Calculated properties

r²SCAN run on IMoO6Rb [Pna21, orthorhombic] finished: linear pressure coefficient of Eg = -82.3 meV/GPa, computed band-gap deformation potential dE_g/d ln V = 2.81 eV, computed direct band gap deformation potential ∂Eg,dir/∂ln V = 2.72 eV, bulk modulus (K) = 34.2 GPa
r²SCAN run on NaH2PO4·H2O [Pna21, orthorhombic] finished: linear pressure coefficient of Eg = 105 meV/GPa, computed band-gap deformation potential dE_g/d ln V = -3.64 eV, computed direct band gap deformation potential ∂Eg,dir/∂ln V = -3.74 eV, bulk modulus (K) = 34.6 GPa
r2SCAN+U run on BiFeO(AsO4) [P-1] finished: linear pressure coefficient of Eg = -3.5 meV/GPa, computed band-gap deformation potential dE_g/d ln V = 0.23 eV, computed direct band gap deformation potential ∂Eg,dir/∂ln V = 0.13 eV, fractional change in magnetic moment per fractional change in volume = 0.03, bulk modulus (K) = 65.1 GPa
r²SCAN run on SrRuF6 [R-3m] finished: linear pressure coefficient of Eg = -4.5 meV/GPa, computed band-gap deformation potential dE_g/d ln V = 0.30 eV, computed direct band gap deformation potential ∂Eg,dir/∂ln V = 0.29 eV, fractional change in magnetic moment per fractional change in volume = 0.04, bulk modulus (K) = 66.4 GPa
r2SCAN+rVV10 run on GeI2 [R-3m] finished: linear pressure coefficient of Eg = -67.0 meV/GPa, computed band-gap deformation potential dE_g/d ln V = 1.15 eV, computed direct band gap deformation potential ∂Eg,dir/∂ln V = 2.41 eV, bulk modulus (K) = 17.2 GPa
r²SCAN run on tetragonal O3SnSr finished: linear pressure coefficient of Eg = 73.4 meV/GPa, computed band-gap deformation potential dE_g/d ln V = -11.9 eV, computed direct band gap deformation potential ∂Eg,dir/∂ln V = -12.2 eV, bulk modulus (K) = 162 GPa
r2SCAN+U run on Y2CoPdO6 [P21/c] finished: linear pressure coefficient of Eg = -2.5 meV/GPa, computed band-gap deformation potential dE_g/d ln V = 0.46 eV, computed direct band gap deformation potential ∂Eg,dir/∂ln V = -0.59 eV, fractional change in magnetic moment per fractional change in volume = 0.07, bulk modulus (K) = 181 GPa
r2SCAN+rVV10 run on C6H7BrO4 [P-1, triclinic] finished: linear pressure coefficient of Eg = -11.9 meV/GPa, computed band-gap deformation potential dE_g/d ln V = 0.13 eV, computed direct band gap deformation potential ∂Eg,dir/∂ln V = -0.09 eV, bulk modulus (K) = 11.1 GPa
r²SCAN run on F3PS4Sn3 [R3, rhombohedral] finished: linear pressure coefficient of Eg = -61.6 meV/GPa, computed band-gap deformation potential dE_g/d ln V = 0.55 eV, computed direct band gap deformation potential ∂Eg,dir/∂ln V = 1.06 eV, bulk modulus (K) = 9.0 GPa
r2SCAN+rVV10 run on Ca3S8SnSr3 [R-3m, rhombohedral] finished: linear pressure coefficient of Eg = -17.3 meV/GPa, computed band-gap deformation potential dE_g/d ln V = 0.90 eV, computed direct band gap deformation potential ∂Eg,dir/∂ln V = 0.90 eV, bulk modulus (K) = 52.1 GPa
r2SCAN+rVV10 run on S [P212121] finished: linear pressure coefficient of Eg = -169 meV/GPa, computed band-gap deformation potential dE_g/d ln V = 1.63 eV, computed direct band gap deformation potential ∂Eg,dir/∂ln V = 0.90 eV, bulk modulus (K) = 9.6 GPa; vs experiment: S (orthorhombic, Fddd): pressure slope of the gap -74 meV/GPa (298 K, indirect gap, up to 25 GPa, optical absorption), bulk modulus 7.7 GPa
r²SCAN run on Cu2Ge(PO4)2(OH)2·4H2O [P21/c, monoclinic] finished: linear pressure coefficient of Eg = -54.8 meV/GPa, computed band-gap deformation potential dE_g/d ln V = 1.84 eV, computed direct band gap deformation potential ∂Eg,dir/∂ln V = 1.87 eV, fractional change in magnetic moment per fractional change in volume = 0.04, bulk modulus (K) = 33.6 GPa
r2SCAN+U run on FeMnO8P2 [Pmn21, orthorhombic] finished: linear pressure coefficient of Eg = -38.0 meV/GPa, computed band-gap deformation potential dE_g/d ln V = 2.03 eV, computed direct band gap deformation potential ∂Eg,dir/∂ln V = 2.26 eV, fractional change in magnetic moment per fractional change in volume = 0.10, bulk modulus (K) = 53.5 GPa
r²SCAN run on Al3CaLaO7 [Cmm2, orthorhombic] finished: linear pressure coefficient of Eg = 25.2 meV/GPa, computed band-gap deformation potential dE_g/d ln V = -3.00 eV, computed direct band gap deformation potential ∂Eg,dir/∂ln V = -3.07 eV, bulk modulus (K) = 119 GPa
r2SCAN+rVV10 run on Cs6AlSb3 [P21/m] finished: linear pressure coefficient of Eg = 219 meV/GPa, computed band-gap deformation potential dE_g/d ln V = -3.33 eV, computed direct band gap deformation potential ∂Eg,dir/∂ln V = -3.64 eV, bulk modulus (K) = 15.2 GPa
r2SCAN+rVV10 run on ordered W0.5Mo0.5Se1.5S0.5 [P3m1, trigonal] finished: linear pressure coefficient of Eg = -16.5 meV/GPa, computed band-gap deformation potential dE_g/d ln V = 0.65 eV, computed direct band gap deformation potential ∂Eg,dir/∂ln V = -1.59 eV, bulk modulus (K) = 39.5 GPa
r2SCAN+rVV10 run on Al2CaSe4 [Cccm, orthorhombic] finished: linear pressure coefficient of Eg = -35.7 meV/GPa, computed band-gap deformation potential dE_g/d ln V = 1.39 eV, computed direct band gap deformation potential ∂Eg,dir/∂ln V = 1.34 eV, bulk modulus (K) = 38.8 GPa
r²SCAN run on Ba3MoO9Rh2 [P63/mmc, hexagonal] finished: linear pressure coefficient of Eg = 3.3 meV/GPa, computed band-gap deformation potential dE_g/d ln V = -0.48 eV, computed direct band gap deformation potential ∂Eg,dir/∂ln V = -0.48 eV, bulk modulus (K) = 144 GPa
r2SCAN+rVV10 run on C12HNF10 [C2, monoclinic] finished: linear pressure coefficient of Eg = -30.6 meV/GPa, computed band-gap deformation potential dE_g/d ln V = 0.52 eV, computed direct band gap deformation potential ∂Eg,dir/∂ln V = 0.14 eV, bulk modulus (K) = 17.1 GPa
r2SCAN+rVV10 run on La2MgTe4 [I-42d, tetragonal] finished: linear pressure coefficient of Eg = -32.2 meV/GPa, computed band-gap deformation potential dE_g/d ln V = 1.37 eV, computed direct band gap deformation potential ∂Eg,dir/∂ln V = 1.37 eV, bulk modulus (K) = 42.5 GPa
r²SCAN run on Ba2SrWO6 [Fm-3m] finished: linear pressure coefficient of Eg = 16.1 meV/GPa, computed band-gap deformation potential dE_g/d ln V = -1.87 eV, computed direct band gap deformation potential ∂Eg,dir/∂ln V = -1.92 eV, bulk modulus (K) = 116 GPa
r²SCAN run on Al2CaGeO6 [R-3, rhombohedral] finished: linear pressure coefficient of Eg = 64.8 meV/GPa, computed band-gap deformation potential dE_g/d ln V = -8.21 eV, computed direct band gap deformation potential ∂Eg,dir/∂ln V = -7.89 eV, bulk modulus (K) = 127 GPa
r2SCAN+rVV10 run on ordered Hg0.25Cd0.75Se [P-43m, cubic] finished: linear pressure coefficient of Eg = 36.0 meV/GPa, computed band-gap deformation potential dE_g/d ln V = -1.94 eV, computed direct band gap deformation potential ∂Eg,dir/∂ln V = -1.94 eV, bulk modulus (K) = 53.8 GPa
r2SCAN+rVV10 run on Cs2Ge2S5 [C2/c] finished: linear pressure coefficient of Eg = 66.1 meV/GPa, computed band-gap deformation potential dE_g/d ln V = -0.98 eV, computed direct band gap deformation potential ∂Eg,dir/∂ln V = -0.93 eV, bulk modulus (K) = 14.8 GPa
r²SCAN run on alpha-AlH4Li [P21/c, monoclinic] finished: linear pressure coefficient of Eg = -92.0 meV/GPa, computed band-gap deformation potential dE_g/d ln V = 1.35 eV, computed direct band gap deformation potential ∂Eg,dir/∂ln V = 2.47 eV, bulk modulus (K) = 14.7 GPa
r2SCAN+rVV10 run on Sr2CeS4 [Pbam] finished: linear pressure coefficient of Eg = 16.0 meV/GPa, computed band-gap deformation potential dE_g/d ln V = -0.85 eV, computed direct band gap deformation potential ∂Eg,dir/∂ln V = -0.88 eV, bulk modulus (K) = 52.9 GPa
r²SCAN run on ferroselite (FeSe2) finished: linear pressure coefficient of Eg = 3.7 meV/GPa, computed band-gap deformation potential dE_g/d ln V = -0.47 eV, computed direct band gap deformation potential ∂Eg,dir/∂ln V = -1.67 eV, bulk modulus (K) = 125 GPa; vs experiment: bulk modulus 114.1 GPa (marcasite, single crystal, 298 K, third-order Birch-Murnaghan fit, K0' fixed at 4.6, single-crystal X-ray diffraction)
r²SCAN run on Cs3Mn2H9 [P63/mmc] finished: linear pressure coefficient of Eg = -67.9 meV/GPa, computed band-gap deformation potential dE_g/d ln V = 0.86 eV, computed direct band gap deformation potential ∂Eg,dir/∂ln V = 0.58 eV, fractional change in magnetic moment per fractional change in volume = 0.07, bulk modulus (K) = 12.6 GPa
r²SCAN run on Ca10O25V6 [P-6, hexagonal] finished: linear pressure coefficient of Eg = -6.3 meV/GPa, computed band-gap deformation potential dE_g/d ln V = 0.37 eV, computed direct band gap deformation potential ∂Eg,dir/∂ln V = 0.29 eV, bulk modulus (K) = 58.3 GPa
r²SCAN run on CaGa2N4Si [I-42m, tetragonal] finished: linear pressure coefficient of Eg = 38.8 meV/GPa, computed band-gap deformation potential dE_g/d ln V = -5.56 eV, computed direct band gap deformation potential ∂Eg,dir/∂ln V = -3.11 eV, bulk modulus (K) = 143 GPa
r2SCAN+U run on monoclinic brownmillerite Ca2Co2O5 [P2/c, monoclinic] finished: linear pressure coefficient of Eg = -7.4 meV/GPa, computed band-gap deformation potential dE_g/d ln V = 1.02 eV, computed direct band gap deformation potential ∂Eg,dir/∂ln V = 0.83 eV, fractional change in magnetic moment per fractional change in volume = 0.15, bulk modulus (K) = 138 GPa
r2SCAN+rVV10 run on BaPtS2 [Cmcm, orthorhombic] finished: linear pressure coefficient of Eg = -135 meV/GPa, computed band-gap deformation potential dE_g/d ln V = 6.25 eV, computed direct band gap deformation potential ∂Eg,dir/∂ln V = 6.25 eV, bulk modulus (K) = 46.4 GPa